Computed values

orthorhombic TiZr3 (Pmm2); PBEsol+DMFT; largest paramagnetic-state d-shell local moment at long times: 0.172 Bohr magnetons; maximum short-time (τ = 0) d-shell moment: 1.648 Bohr magnetons; quasiparticle mass renormalization: 1.068
monoclinic CoMnSi (Cm); PBEsol+DMFT (remark: not the ground state); largest paramagnetic-state d-shell local moment at long times: 2.846 Bohr magnetons; maximum short-time (τ = 0) d-shell moment: 3.149 Bohr magnetons
rhombohedral AuF6Ru (R-3m); PBEsol+DMFT; largest paramagnetic-state d-shell local moment at long times: 2.699 Bohr magnetons; maximum short-time (τ = 0) d-shell moment: 2.899 Bohr magnetons
monoclinic MnSe5Ta (P21/m), -0.75% uniaxial strain along [010]; PBEsol+DMFT (remark: not the ground state); largest paramagnetic-state d-shell local moment at long times: 3.641 Bohr magnetons; maximum short-time (τ = 0) d-shell moment: 3.799 Bohr magnetons
orthorhombic CaCuO2 (Cmmm); PBEsol+DMFT; largest paramagnetic-state d-shell local moment at long times: 0.781 Bohr magnetons; maximum short-time (τ = 0) d-shell moment: 0.916 Bohr magnetons
triclinic CuF6Pb (P-1); PBEsol+DMFT; largest paramagnetic-state d-shell local moment at long times: 0.944 Bohr magnetons; maximum short-time (τ = 0) d-shell moment: 0.984 Bohr magnetons
Zr8Co2IrPt (P422), 1 + 1 superlattice; PBEsol+DMFT; largest paramagnetic-state d-shell local moment at long times: 0.244 Bohr magnetons; maximum short-time (τ = 0) d-shell moment: 1.457 Bohr magnetons; quasiparticle mass renormalization: 1.082
Mn2CoPd9 (P4/mmm); PBEsol+DMFT; largest paramagnetic-state d-shell local moment at long times: 4.084 Bohr magnetons; maximum short-time (τ = 0) d-shell moment: 4.168 Bohr magnetons